First-principles data

At the r2SCAN meta-GGA level, orthorhombic Co4NiPt3 in Immm shows a density of states at the Fermi level of 0.77 per eV per atom.
According to r2SCAN meta-GGA, Nb2Mn in I4/mmm has a density of states at the Fermi level of 0.47 per eV per atom.
At the r2SCAN meta-GGA level, tetragonal Sr2Pd3Ga4Al in P-4m2 shows a density of states at the Fermi level of 0.53 per eV per atom.
At the r2SCAN meta-GGA level, orthorhombic ZrCoIn in Pmma shows a density of states at the Fermi level of 0.53 per eV per atom.
At the r2SCAN meta-GGA level, rhombohedral MgHf2ZrRh4 in R-3m shows a density of states at the Fermi level of 0.76 per eV per atom.
At the r2SCAN meta-GGA level, La5Ga3 in I4/mcm shows a density of states at the Fermi level of 0.91 per eV per atom.
According to r2SCAN meta-GGA, orthorhombic Ti3Al (trititanium aluminide) in Pmmn has a density of states at the Fermi level of 0.77 per eV per atom.
At the r2SCAN meta-GGA level, hexagonal IrZnIn2 in P63/mmc shows a density of states at the Fermi level of 0.21 per eV per atom.
According to r2SCAN meta-GGA, Cr3RhB3 in Cmcm has a density of states at the Fermi level of 0.32 per eV per atom.
According to r2SCAN meta-GGA, hexagonal PdPtAl in P63/mmc has a density of states at the Fermi level of 0.22 per eV per atom.
At the r2SCAN meta-GGA level, monoclinic Nb2Rh2Pd in C2/m shows a density of states at the Fermi level of 0.81 per eV per atom.
At the r2SCAN meta-GGA level, Ba2Zn4SnSi3 in P4mm shows a density of states at the Fermi level of 0.16 per eV per atom.